Computed values

Crystal  Space group  Functional  Centre of the filled Rh d states [eV]
Ti2VRh3As3  Imm2  r²SCAN  -3.76